{"compound": "SrCa(O2)2", "space_group": "C2", "method": "r²SCAN", "remark": "signs depend on the cell's orientation", "d23 coefficient for second-harmonic generation [pm/V]": -1.50, "d14 coefficient for second-harmonic generation [pm/V]": 1.12, "d22 coefficient for second-harmonic generation [pm/V]": -0.81, "d16 coefficient for second-harmonic generation [pm/V]": -0.63}
{"compound": "Pu4ZrO10", "space_group": "R-3m", "method": "r2SCAN+U", "O 2p electron count per atom (filled states)": 4.7, "oxygen 2p band centre (filled states only, valence band top at zero) [eV]": -3.19}
{"compound": "Mg2NiAl3", "space_group": "P63/mmc", "method": "r²SCAN", "interband contribution to ε2 at 0.5 eV": 52, "interband contribution to ε2 at 0.75 eV": 44, "interband contribution to ε2 at 1 eV": 56, "interband contribution to ε2 at 1.25 eV": 43, "interband contribution to ε2 at 1.5 eV": 35, "interband contribution to ε2 at 2 eV": 32}
{"compound": "ordered Mg0.5Cd0.5S", "space_group": "P-4m2", "method": "r2SCAN+SOC", "valence-band spin-splitting energy [meV]": 0.00, "spin-orbit-induced spin splitting in the conduction band [meV]": 0.00}
{"compound": "LiV(PO4)F", "space_group": "P-1", "method": "r2SCAN+U", "V 3d electron count per atom (filled states)": 3.0, "vanadium 3d band centre (filled states only, valence band top at zero) [eV]": -2.44, "P 3p electron count per atom (filled states)": 1.0, "phosphorus 3p band centre (filled states only, valence band top at zero) [eV]": -6.79, "O 2p electron count per atom (filled states)": 5.1, "oxygen 2p band centre (filled states only, valence band top at zero) [eV]": -4.50}
{"compound": "CdSO4", "space_group": "Cmcm", "system": "hole carriers", "method": "HSE06+SOC", "Seebeck coefficient S at T = 600 K and doping concentration 1e+18 cm⁻³ [μV K⁻¹]": 721, "Seebeck coefficient S at T = 600 K and doping concentration 1e+19 cm⁻³ [μV K⁻¹]": 523, "Seebeck coefficient S at T = 600 K and doping concentration 1e+20 cm⁻³ [μV K⁻¹]": 331, "Seebeck coefficient S at T = 600 K and doping concentration 1e+21 cm⁻³ [μV K⁻¹]": 164}
{"compound": "Hf2NbCrC4", "space_group": "R-3m", "method": "r²SCAN", "ΔHf [eV per atom]": -0.65}
{"compound": "HfTiAgAu", "space_group": "P4mm", "method": "r²SCAN", "ΔHf [eV per atom]": -0.31}